DFT results

Al$_{2}$GaBSb$_{4}$ [No. 6]; r2SCAN+SOC; unit-cell volume: 209.7 Å³; number of formula units Z: 1
Mg$_{2}$LaSi$_{2}$ [No. 123]; r2SCAN; conventional cell volume (Z = 1): 108.6 Å³
Ti2MoNi [Fm-3m]; PET-OMat-S (machine-learned potential); cell volume: 232.7 Å³; number of formula units Z: 4
V6MoAl [Amm2]; r2SCAN; conventional cell volume (16 atoms): 219.2 Å³
Sn$_{2}$Si$_{3}$Ge$_{5}$ [No. 119]; GFN1-xTB (tight binding); conventional cell volume: 499.3 Å³; number of atoms in the cell: 20
Mg$_{3}$O$_{2}$Se [No. 164]; PBEsol; unit cell volume (Z = 1): 76.37 Å³
LaCaBa$_{10}$ [No. 139]; r2SCAN; unit cell volume: 1440 Å³; number of atoms in the cell: 24
Th4C3N [Pm-3m]; r2SCAN; volume of the conventional unit cell (8 atoms): 151.0 Å³; volume per atom: 18.88 Å³
SnNiBa [No. 12]; r2SCAN+rVV10; cell volume (Z = 4): 327.8 Å³; volume per atom: 27.32 Å³
Co$_{2}$Sc$_{3}$Si$_{3}$ [No. 63]; r2SCAN; unit-cell volume (32 atoms): 497.9 Å³; volume per atom: 15.56 Å³
Zr$_{6}$C$_{5}$As$_{2}$ [No. 166]; r2SCAN; cell volume V (hexagonal axes): 567.1 Å³; number of atoms in the cell: 39
Ag$_{3}$SeO$_{3}$F$_{3}$ [No. 146]; AM05; cell volume V (hexagonal axes): 421.9 Å³; number of formula units Z: 3
InAgMg$_{5}$ [No. 123]; HSE06; cell volume: 155.8 Å³; number of formula units Z: 1
Mg2Sn2STe3 [P4mm]; PET-OMat-S (machine-learned potential); volume of the conventional unit cell: 227.5 Å³; number of formula units Z: 1; volume per atom: 28.44 Å³
SnIn$_{2}$CuO$_{6}$ [No. 187]; PBEsol; cell volume V (Z = 1): 125.2 Å³
Al$_{2}$ScSi [No. 139]; r2SCAN; volume of the unit cell: 133.1 Å³; number of formula units Z: 2
In$_{2}$LiPS$_{2}$ [No. 119]; r2SCAN+rVV10; unit-cell volume (Z = 2): 281.0 Å³; volume per atom: 23.42 Å³
Co$_{2}$BaSi$_{2}$ [No. 14]; PBE; unit cell volume (20 atoms): 367.0 Å³
YCa$_{2}$AgS$_{4}$ [No. 139]; HSE06; unit cell volume: 358.9 Å³; number of formula units Z: 2
Cu$_{2}$Ta$_{3}$ [No. 139]; MACE-MPA-0 (machine-learned potential); unit cell volume (10 atoms): 158.8 Å³
PtTe$_{5}$ [No. 10]; r2SCAN; cell volume (Z = 1): 180.9 Å³; volume per atom: 30.15 Å³
Ti$_{6}$AlN$_{4}$ [No. 194]; r2SCAN; volume of the unit cell: 254.5 Å³; number of atoms in the cell: 22
BaCd2S3 [Cmc21]; r2SCAN+rVV10; unit cell volume: 702.2 Å³; number of atoms in the cell: 24
VLiCs$_{2}$I$_{6}$ [No. 164]; SevenNet-0 (machine-learned potential); unit cell volume (Z = 1): 416.0 Å³; volume per atom: 41.60 Å³